Calculated properties

- Li4GeO4 [Cmcm, #63], interstitial Ge (Ge_i): r2SCAN with HSE06 band edges unpaired electrons (charge +4) 0.00, unpaired electrons (charge +3) 1, unpaired electrons (charge +2) 0.00, unpaired electrons (charge 0) 0.00, unpaired electrons (charge -1) 1, unpaired electrons (charge -2) 0.00
- MnPd6Pt [Fm-3m, #225]: DFT-r2SCAN colour CIELAB (L*) 84, colour CIELAB (a*) 2, colour CIELAB (b*) 4, colour CIELAB (C*) 4